DFT results

At the MACE-MPA-0 (machine-learned potential) level, Ge5Si10C (space group P3m1) (remark: without LO-TO splitting) shows an ω$_{max}$(Γ) of 517 cm^-1. According to r²SCAN, InTiNbO$_6$ (space group #163) (remark: has imaginary modes; without LO-TO splitting) has an ω$_{max}$(Γ) of 740 cm^-1. According to r²SCAN, WPdCo (space group #63) (remark: without LO-TO splitting) has an ω$_{max}$(Γ) of 287 cm^-1. At the r²SCAN level, HfCaNa$_{2}$Te$_{4}$ (space group P2/m) (under biaxial strain of -2.4% in the (001) plane) (remark: without LO-TO splitting) shows an ω$_{max}$(Γ) of 220 cm^-1. According to GGA-PBEsol, CaTi$_2$Ir$_2$ (space group #139) (remark: without LO-TO splitting) has an ω$_{max}$(Γ) of 302 cm^-1. According to r2SCAN+D3(BJ), C28H30O2S2 (space group P-1) (at 2 GPa) (remark: without LO-TO splitting) has an ω$_{max}$(Γ) of 3219 cm^-1. According to r²SCAN, Ca$_3$La$_3$AlGa$_2$Si$_3$ (space group #5) (remark: without LO-TO splitting) has an ω$_{max}$(Γ) of 334 cm^-1. According to MACE-MPA-0 (machine-learned potential), TiIrRhGa (space group F-43m) (remark: without LO-TO splitting) has an ω$_{max}$(Γ) of 227 cm^-1.